Simulation summary

crystal; symmetry; theory; result; measured
Tl2SiTe4; Pnma, No. 62; r2SCAN+rVV10; "density 6.75 g/cc; ΔE vs. competing phases 24 meV per atom; E_coh 3.00 eV per atom"; -
glassy Si30.5Y3.6Ta1.8O50.7N13.5; -; a learned potential; "density 3.040 g/cc; number density 73.217 atoms/nm³; average cation coordination number 4.262"; -
Ta2VRe2; Cmcm; r²SCAN; "density 16.69 g/cc; ΔE vs. competing phases 43 meV per atom; E_coh 7.45 eV per atom; D(EF) 0.27 per eV per atom"; -
LiSrSb; Pnma; r²SCAN; "density 4.35 g/cc; ΔE vs. competing phases -79 meV per atom; E_coh 3.11 eV per atom"; -
scandium chromate (Sc2Cr3O12); P-3, No. 147; r²SCAN; "density 4.24 g/cc; ΔE vs. competing phases 473 meV per atom; E_coh 5.01 eV per atom; D(EF) 0.23 per eV per atom"; -
barium metaniobate (BaNb2O6); Pbam, No. 55; r²SCAN; "density 5.57 g/cc; ΔE vs. competing phases -51 meV per atom; E_coh 6.67 eV per atom"; BaNb2O6 (phase not stated): density = 5.44 g/cm³
Si2O3NH; R3m; r2SCAN+rVV10; "density 1.86 g/cc; ΔE vs. competing phases 34 meV per atom; E_coh 5.84 eV per atom"; -
cesium silver cadmium sulfide CsAgCdS2; I-4m2, No. 119; HSE06; "density 5.091 g/cc; mean nearest-neighbor separation 2.856 Å; lattice constant a 4.329 Å; c lattice constant 14.52 Å; average nearest-neighbor distance at the 4-coordinate S site 2.639 Å"; -